According to vdW-DF-C09, CsCl-type caesium iodide has a unit-cell volume (2 atoms) of 86.19 Å³. According to DFT (PBE), tin(IV) oxide (SnO₂) (P3₂21) has a cell volume V (Z = 3) of 165.9 Å³. According to DFT (r2SCAN), K₂Nb₂Si₃O₁₂ (P2₁3) has a cell volume V of 1050 Å³ and a number of atoms in the cell of 76. At the r2SCAN+D3(BJ) level, C₈H₁₈N₂O₄ (C2/m) (remark: doubtful) shows a volume of the conventional unit cell (Z = 2) of 510.5 Å³. According to SevenNet-0 (machine-learned potential), Ti₂Ru₆B (Fm3̄m) has a cell volume (36 atoms) of 496.7 Å³. At the DFT (r2SCAN) level, HfNb₁₄O₃₃ (P4̄m2) shows a unit cell volume of 630.2 Å³ and a number of atoms in the cell of 48. At the DFT (r2SCAN) level, Sn₂Ge₅Pb (R3m) shows a cell volume (hexagonal axes, Z = 3) of 676.1 Å³. According to DFT (r2SCAN), Sr₄Ca₂SnGeSe₈ (C2/m) has a volume of the conventional unit cell of 908.9 Å³ and a number of formula units Z of 2. At the r2SCAN+U level, Ba₃VO₅ (I4/mcm) shows a conventional cell volume of 628.2 Å³, a number of formula units Z of 4 and a volume per atom of 17.45 Å³. According to DFT (PBEsol), NaMg₂Cd₂P₃ (R3̄m) has a unit-cell volume (hexagonal axes) of 515.8 Å³ and a number of formula units Z of 3. At the MACE-MPA-0+D3(BJ) (machine-learned potential) level, ScCu2AlO4 (C2/m) shows a unit cell volume (16 atoms) of 182.3 Å³. At the PET-OMAD-S (machine-learned potential) level, Y₅GeTe₄ (I4/m) shows a conventional cell volume of 544.7 Å³ and a number of formula units Z of 2.